Al7NP6 (I-4m2) / PET-MAD-S 1.6+D3(BJ) (machine-learned potential) / elastic modulus C44 71.58 GPa / νH 0.252 / estimated Vickers hardness (empirical correlation) 8.295 GPa / longitudinal wave velocity of the polycrystalline aggregate 8.150 km/s / isotropic aggregate VS 4.692 km/s / Debye temperature from elastic wave velocities 586.8 K
LaLuScMg3 (I4/mmm) / MACE-MPA-0 (machine-learned potential) / elastic modulus C44 37.10 GPa / νH 0.274 / longitudinal wave velocity of the polycrystalline aggregate 3.947 km/s / isotropic aggregate VS 2.203 km/s / Debye temperature from elastic wave velocities 244.4 K
CsNa2P (R-3m) / PET-OMat-S (machine-learned potential) / elastic modulus C44 3.98 GPa / νH 0.237 / longitudinal wave velocity of the polycrystalline aggregate 3.030 km/s / isotropic aggregate VS 1.780 km/s / Debye temperature from elastic wave velocities 181.6 K
Sc2InSe (P63/mmc) / PET-OMat-S (machine-learned potential) / elastic modulus C44 45.80 GPa / νH 0.307 / longitudinal wave velocity of the polycrystalline aggregate 4.530 km/s / isotropic aggregate VS 2.391 km/s / Debye temperature from elastic wave velocities 280.5 K
LaScAuSi2 (I-4m2) / PET-MAD-S 1.6 (machine-learned potential) / elastic modulus C44 41.32 GPa / νH 0.271 / longitudinal wave velocity of the polycrystalline aggregate 4.535 km/s / isotropic aggregate VS 2.543 km/s / Debye temperature from elastic wave velocities 306.2 K
MgLa4Cu (P4/mmm) / PBEsol / elastic modulus C44 23.86 GPa / orientationally averaged unscreened plasma frequency 4.010 eV / unscreened plasma energy in the basal plane 4.254 eV / ħω_p,c 3.470 eV / ρ0λ averaged over transport directions 12.65 10⁻¹⁶ Ω m² / basal-plane resistivity scaling figure of merit (ρ0λ) 11.68 10⁻¹⁶ Ω m²
Nb2Co2GaBi (I-42d) / MACE-MPA-0 (machine-learned potential) / elastic modulus C44 68.60 GPa / νH 0.317 / longitudinal wave velocity of the polycrystalline aggregate 5.380 km/s / isotropic aggregate VS 2.786 km/s / Debye temperature from elastic wave velocities 359.1 K
V4NbC4 (I4/m) / PET-OMAD-S (machine-learned potential) / elastic modulus C44 123.9 GPa / νH 0.239 / longitudinal wave velocity of the polycrystalline aggregate 8.546 km/s / isotropic aggregate VS 5.003 km/s / Debye temperature from elastic wave velocities 764.9 K
TlSbSe2 (R-3m) / PET-OMat-S (machine-learned potential) / elastic modulus C44 24.25 GPa / νH 0.285 / longitudinal wave velocity of the polycrystalline aggregate 2.955 km/s / isotropic aggregate VS 1.619 km/s / Debye temperature from elastic wave velocities 174.2 K
Sr2Sn (Fm-3m) / LDA / elastic modulus C44 14.65 GPa / νH 0.258 / longitudinal wave velocity of the polycrystalline aggregate 3.575 km/s / isotropic aggregate VS 2.041 km/s / Debye temperature from elastic wave velocities 198.0 K
MgCd4Hg3Se8 (P3m1) / PBEsol / elastic modulus C44 12.13 GPa / νH 0.372 / longitudinal wave velocity of the polycrystalline aggregate 3.327 km/s / isotropic aggregate VS 1.500 km/s / Debye temperature from elastic wave velocities 165.5 K
Ge3C (R-3m) / PET-OMat-S (machine-learned potential) / elastic modulus C44 48.19 GPa / νH 0.253 / estimated Vickers hardness (empirical correlation) 7.292 GPa / longitudinal wave velocity of the polycrystalline aggregate 5.203 km/s / isotropic aggregate VS 2.991 km/s / Debye temperature from elastic wave velocities 379.6 K
Ta4Al23 (P63/mmc) / SevenNet-0 (machine-learned potential) / elastic modulus C44 22.64 GPa / νH 0.371 / longitudinal wave velocity of the polycrystalline aggregate 5.239 km/s / isotropic aggregate VS 2.376 km/s / Debye temperature from elastic wave velocities 308.5 K
In2Ga2AlP5 (I-4m2) / PET-OMat-S (machine-learned potential) / elastic modulus C44 50.80 GPa / νH 0.264 / estimated Vickers hardness (empirical correlation) 5.883 GPa / longitudinal wave velocity of the polycrystalline aggregate 5.520 km/s / isotropic aggregate VS 3.127 km/s / Debye temperature from elastic wave velocities 364.2 K
MgLu2HfO6 (R3) / MACE-MPA-0 (machine-learned potential) / elastic modulus C44 76.07 GPa / νH 0.279 / longitudinal wave velocity of the polycrystalline aggregate 5.321 km/s / isotropic aggregate VS 2.948 km/s / Debye temperature from elastic wave velocities 419.8 K
BaLaNi2P2 (P-3m1) / SevenNet-l3i5 (machine-learned potential) / elastic modulus C44 35.56 GPa / νH 0.336 / longitudinal wave velocity of the polycrystalline aggregate 4.847 km/s / isotropic aggregate VS 2.411 km/s / Debye temperature from elastic wave velocities 292.9 K
CaLa2O4 (Fd-3m) / r2SCAN / elastic modulus C44 41.31 GPa / νH 0.329 / longitudinal wave velocity of the polycrystalline aggregate 5.468 km/s / isotropic aggregate VS 2.759 km/s / Debye temperature from elastic wave velocities 347.4 K
Cu3Ga (Pm-3m) / HSE06 / elastic modulus C44 77.88 GPa / νH 0.366 / longitudinal wave velocity of the polycrystalline aggregate 4.491 km/s / isotropic aggregate VS 2.066 km/s / Debye temperature from elastic wave velocities 298.0 K